{"formula": "CsPo", "sg": "Pbam", "case": "+1% biaxial strain in the (001) plane", "xc": "PBEsol", "hole effective mass (harmonic mean over directions) [mₑ]": 0.456, "E_strained − E_unstrained [meV atom⁻¹]": 0.394, "average of the two in-plane principal stresses (tension taken as positive) [GPa]": 0.184}